Computed values

Task: estimate the HSE06 result for AlIrVHf (F-43m).
Answer: computed minimum direct band gap 1.89 eV and computed Eg (with SOC) 1.41 eV

Task: estimate the HSE06 result for PdLi2P2O7 (Imma).
Answer: computed minimum direct band gap 3.16 eV, density 3.19 g/cm³ and decomposition energy ΔEd (compound minus competing phases) -20 meV/atom

Q: What does HSE06 give for RuIn3K3O8 (R-3m)?
A: The computed minimum direct band gap is 1.88 eV.

Task: estimate the HSE06 result for MgCa6O7 (R-3).
Answer: computed minimum direct band gap 6.02 eV

Task: estimate the GW (G₀W₀@r2SCAN) result for 14H-SiC (P3m1).
Answer: computed minimum direct band gap 4.25 eV, QP renormalization factor Z_VBM 0.80 and quasi-particle pole strength at the conduction band bottom 0.83
Experimentally, SiC (3C, F-43m) has a smallest direct gap of 6.0 eV (298 K).

Task: estimate the HSE06 result for Rb3TlIn2O6 (C2/m).
Answer: computed minimum direct band gap 2.94 eV, computed Eg (with SOC) 2.84 eV and computed minimum direct band gap with spin-orbit coupling 2.93 eV

Q: What does HSE06 give for Ba3BO3Br3 (P-1)?
A: The computed minimum direct band gap is 5.54 eV and the computed Eg (with SOC) is 5.50 eV.

Q: What does HSE06 give for RbP5 (Pmc21)?
A: The computed minimum direct band gap is 2.06 eV and the computed Eg (with SOC) is 2.05 eV.

Task: estimate the HSE06 result for huntite-type YSc3B4O12.
Answer: computed minimum direct band gap 6.77 eV and computed Eg (with SOC) 6.57 eV

Q: What does HSE06 give for MgAmH4 (Cmc21)?
A: The computed minimum direct band gap is 0.98 eV.

Task: estimate the HSE06 result for Mn2PuCeAs2O2 (P4mm).
Answer: computed minimum direct band gap 1.40 eV

Q: What does HSE06 give for AlLaSr2O5 (Ima2)?
A: The computed minimum direct band gap is 5.53 eV.